First-principles data

uvarovite garnet Cr2Ca3Si3O12 / RPBE / G (polycrystalline average) 80.4 GPa / polycrystalline elastic modulus E 200 GPa / ν_iso 0.245 / elastic stiffness c11 253 GPa / elastic stiffness c12 69.3 GPa / elastic stiffness c13 69.3 GPa [measured: shear modulus 92 GPa (uvarovite, garnet, single crystal, 298 K), C11 304 GPa (uvarovite, garnet, single crystal, 298 K), C12 91 GPa (uvarovite, garnet, single crystal, 298 K)]